{"formula": "Zr2Cr3Mn", "sg": "C2/m, no. 12", "xc": "r2SCAN", "average manganese spin moment with its induced spin polarisation included [μB]": 2.11}
{"formula": "rutile vanadium(IV) oxide", "sg": "P42/mnm, no. 136", "xc": "r2SCAN+U", "average vanadium spin moment with its induced spin polarisation included [μB]": 1}